compound & space group & case & theory & remark & result \\
\hline
amorphous TeO2 & - & Sb on Te's site & HSE06 & this method missed its lab check; a learned potential made the glass; only 2 of 6 sites gave a value & spread (1σ) across sites of the vertical defect level above Ev for charge +1 to 0 0.23 eV; spread (1σ) across sites of the vertical defect level above Ev for charge -1 to 0 0.23 eV \\
NiPtBi3 & P21/m & -1.5% strain applied along the [001] axis & PET-OMAD-S (machine-learned potential) & - & total energy per atom referenced to zero strain 0.960 meV per atom; tension-positive uniaxial stress -0.885 GPa \\
Hg5S4Se & R3m & - & optB88-vdW & doubtful: it includes the strain energy of another functional's geometry & E_f -0.2 eV/atom \\
Ti2NiIrCu2Al2 & P-4m2 & - & r2SCAN & - & Re εr at 633 nm wavelength 2.7; absorptive part ε2 of the complex permittivity for 633 nm light 22 \\